Calculated properties

Formula  Space group  System  Functional  net magnetization [μ_B/atom]
Na2InBi  Fm-3m  -  r2SCAN+rVV10  0.00
Ba3Ti3O6(BO3)2  P-62m  -  DFT (r2SCAN)  0.00
GdOH  R-3m  in the unit cell of AcOH  DFT (r2SCAN)  2.33
La5Al2Sb  I4/mcm  -  DFT (r2SCAN)  0.12
Ta2W2C3  R-3m  -  DFT (r2SCAN)  0.00
In4Se3S  P63mc  -  r2SCAN+rVV10  0.00
K4Pa3Si4O17  C2/m  -  DFT (r2SCAN)  0.04
ScFe4As12  Im-3  -  DFT (r2SCAN)  0.00
VSn2PtTe8  P-3m1  -  r2SCAN+SOC  0.14
CoNi8  I4/mmm  -  DFT (r2SCAN)  0.87
Mn4B  Pm-3m  -  DFT (r2SCAN)  0.96
Pb4ZnCuO6  C2/m  -  DFT (r2SCAN)  0.08